Simulation summary

Au2GeO3 (Imm2) | hybrid DFT (HSE06) | unit cell volume: 186.5 Å³ | number of formula units Z: 2
K3AgMg4(AsO4)4·4H2O (P1) | hybrid DFT (HSE06) | unit-cell volume: 476.8 Å³ | number of atoms in the cell: 40
RuVO4 (Cmmm) | SevenNet-l3i5 (machine-learned potential) | conventional cell volume (12 atoms): 128.5 Å³ | volume per atom: 10.71 Å³
MoVSe4 (Pmma) | BEEF-vdW | cell volume V (Z = 2): 260.0 Å³ | volume per atom: 21.67 Å³
BiIn (P4/mmm) | DFT (PBEsol) | unit cell volume: 57.46 Å³ | number of atoms in the cell: 2 | volume per atom: 28.73 Å³
NaCuO2 (C2/m) | DFT (r2SCAN) | volume of the unit cell (Z = 2): 91.04 Å³
In3Al2P2Sb3 (R3m) | SevenNet-0 (machine-learned potential) | unit cell volume (hexagonal axes): 896.4 Å³ | number of formula units Z: 3
Ga2NAs (Cm) | DFT (LDA) | volume of the conventional unit cell: 387.3 Å³ | number of atoms in the cell: 24